Calculated properties

Task: estimate the r2SCAN result for Mg4 S2 Se1 Te2 Zn1 (Cm).
Answer: calculated band gap Eg 2.13 eV